{"compound": "Fe₉Co₇", "space_group": "Pm-3m, no. 221", "system": "j: 0.6, double counting: fixed, bands: r2scan, kelvin: 600", "method": "r²SCAN+DMFT at 600 K with J = 0.6 eV and a fixed double counting, paramagnetic, with an assumed rate for phonons", "paramagnet's resistivity at 600 K by DMFT [μΩ cm]": 47, "paramagnet's Seebeck coefficient at 600 K by DMFT [μV/K]": -2.8}